Calculations on 1T-VSe2 (P-3m1) with PBEsol+DMFT yield a max. long-lived d moment (PM state) of 0.659 μ_B and a largest equal-time local magnetic moment of any d shell of 1.949 μ_B.
With PBEsol+DMFT, we obtain for Mn2FeAl3 (P4/mmm) (+1% isotropic strain within the (001) plane) a max. long-lived d moment (PM state) of 2.169 μ_B and a largest equal-time local magnetic moment of any d shell of 2.687 μ_B.
With PBEsol+DMFT, we obtain for MnPd2In (Fm-3m) a max. long-lived d moment (PM state) of 4.023 μ_B and a largest equal-time local magnetic moment of any d shell of 4.100 μ_B.
Calculations on a (110)-oriented surface of MnFe3Co (Imm2) (6.0 Å thin film) with PBEsol+DMFT yield a max. long-lived d moment (PM state) of 2.076 μ_B, a largest equal-time local magnetic moment of any d shell of 2.832 μ_B and a quasiparticle mass enhancement of 2.801.
Calculations on MgCrH6 (R-3) with PBEsol+DMFT yield a max. long-lived d moment (PM state) of 2.191 μ_B and a largest equal-time local magnetic moment of any d shell of 2.702 μ_B.
With PBEsol+DMFT, we obtain for Ni2In2Sb (P-3m1) (constrained to the Au2In2Sb lattice) a max. long-lived d moment (PM state) of 0.077 μ_B, a largest equal-time local magnetic moment of any d shell of 0.966 μ_B and a quasiparticle mass enhancement of 1.302.
With PBEsol+DMFT, we obtain for V3MnGa2C2 (P-3m1) (ordering with P-3m1 symmetry, 0% of pairs unlike) a max. long-lived d moment (PM state) of 1.834 μ_B and a largest equal-time local magnetic moment of any d shell of 2.540 μ_B.
Calculations on Mo2SiGe3 (Amm2) with PBEsol+DMFT yield a max. long-lived d moment (PM state) of 0.065 μ_B, a largest equal-time local magnetic moment of any d shell of 1.700 μ_B and a quasiparticle mass enhancement of 1.064.